Calculated properties

1. Au₃Cs₂H₆ [C2/m, No. 12]: DFT-r2SCAN reflectance (450 nm) 21 %, reflectance (550 nm) 13 %, reflectance (633 nm) 16 %, reflectance (650 nm) 16 %